Calculated properties

CaNi2O3(O2) (space group Pmmn), at 600 K
functional: r²SCAN+U
median speed of the phonons responsible for heat conduction along the hardest heat-flow direction: 2.3 km s⁻¹
median lifetime of heat-carrying phonons along the direction of lowest thermal conductivity: 5.0 ps

TlPt2S3 (space group P-3m1), at 600 K
functional: r2SCAN meta-GGA
median speed of the phonons responsible for heat conduction along the easiest heat-flow direction: 1.3 km s⁻¹
median relaxation time of heat-carrying phonons along the highest-κ direction: 5.4 ps

Ba2UO2(PO4)2 (space group P-1, No. 2), calculated at 300 K
functional: r2SCAN meta-GGA
median speed of the phonons responsible for heat conduction along the easiest heat-flow direction: 1.7 km s⁻¹
median relaxation time of heat-carrying phonons along the highest-κ direction: 7.4 ps

Ra3In2O5Cl2 (space group I4/mmm, No. 139), calculated at 300 K
functional: r2SCAN meta-GGA
median speed of the phonons responsible for heat conduction along the easiest heat-flow direction: 1.8 km s⁻¹
median relaxation time of heat-carrying phonons along the highest-κ direction: 9.3 ps